Simulation summary

r2SCAN meta-GGA predicts that ordered ScPt₂Ga₀.₅Al₀.₅ (space group P-3m1) has an average QTAIM atomic volume of Sc of 10.4 Å3, an average QTAIM atomic volume of Pt of 23.9 Å3, an average QTAIM atomic volume of Ga of 13.1 Å3 and an average QTAIM atomic volume of Al of 6.7 Å3. r2SCAN+rVV10 gives Li₂PaBr₆ (space group P-31c) a density of states effective mass for electrons of 12 m0, an effective density of states at the conduction band edge at 300 K of 1e+21 per cm³, a ΔE to next CB (same spin) of 0.00 eV, an energy separation to the opposite-spin conduction band minimum of 0.41 eV, a valence band DOS mass of 28 m0 and a valence-band effective DOS at 300 K of 3.7e+21 per cm³. rVV10 gives Ce substituting for W in 2H-WTe₂ (1 in 8) an energy of substitution of -1.15 eV. r2SCAN meta-GGA gives Cu₂ZnSnSe₂S₂ (space group Fmm2) (remark: without LO-TO splitting) an ω_max(Γ) of 316 cm^-1. r2SCAN + spin-orbit coupling predicts that electron carriers in rock-salt HfC (space group Fm-3m) (remark: The undoped crystal's own electrons and holes change the coefficient by 10 μV/K or more up to 10²¹ per cm³ at 300 K, up to 10²¹ at 600 K and up to 10²¹ at 900 K, and the second set's often at heavier doping and lower temperature too. Those values hang on the overlap, and on giving electrons and holes the same relaxation time. r2SCAN can close a real gap. HSE06 gives these bands no gap) has a S (900 K, doping 1e+18 cm⁻³) of -24 μV/K, a S (900 K, doping 1e+19 cm⁻³) of -24 μV/K, a S (900 K, doping 1e+20 cm⁻³) of -24 μV/K and a S (900 K, doping 1e+21 cm⁻³) of -27 μV/K. r2SCAN meta-GGA predicts that KO₂ (space group C2/c) has a K 3p electron count per atom (filled states) of 6.0, a potassium 3p band centre (filled states only, valence band top at zero) of -13.13 eV, an O 2p electron count per atom (filled states) of 4.2 and an oxygen 2p band centre (filled states only, valence band top at zero) of -4.18 eV. MACE-MPA-0 (machine-learned potential) predicts that GeTaO₃ (space group C2) has a heat of formation of -2.19 eV/atom. HSE06 hybrid DFT gives Ba₂YF₇ (space group P2₁/c) a calculated minimum direct band gap of 9.21 eV and a calculated band gap including spin-orbit coupling of 9.20 eV.